First-principles data

With PBEsol, we obtain for Ba3TcO6 (space group #12) a unit cell volume of 324.7 Å³, a number of formula units Z of 2 and a volume per atom of 16.24 Å³. Calculations on ReMo3S3Se2Te3 (space group Cm) with PBE+D3(BJ) yield a unit cell volume (24 atoms) of 484.9 Å³. With HSE06, we obtain for niobium(IV) sulfide (space group #136) a unit cell volume (6 atoms) of 120.5 Å³. Calculations on WGe2 (space group I4/mmm) with WC yield a unit cell volume (6 atoms) of 90.18 Å³.